Computed values

[SevenNet-0 (machine-learned potential)] Sn₂AuNi₂ [P3m1, trigonal], (112̄0) facet, film 4.3 angstroms in thickness: specific surface energy = 0.75 J/m^2
[r2SCAN] Ca2Pd4Ge3 [Cmce], (010) surface: specific surface energy = 1.03 J/m^2
[PBEsol] SrRh2Sn2 [I4/mmm], (100) surface, 8.8 Å film: specific surface energy = 1.18 J/m^2
[MACE-MPA-0 (machine-learned potential)] Ge₃O₄ [Pbam, orthorhombic], (010) facet, film 16.7 angstroms in thickness: specific surface energy = 0.28 J/m^2
[r2SCAN] beta-MoAg₂O₄, (210) facet: specific surface energy = 0.48 J/m^2
[r2SCAN] C-type La₂O₃, (201) facet, La termination above La and 2 O: specific surface energy = 1.21 J/m^2
[r2SCAN+rVV10] GeC₆P₂H₁₈Cl₄ [P2₁/c, monoclinic], (111) facet: specific surface energy = 0.16 J/m^2
[r2SCAN] MnYB [P4/nmm, tetragonal], (001) facet: specific surface energy = 0.86 J/m^2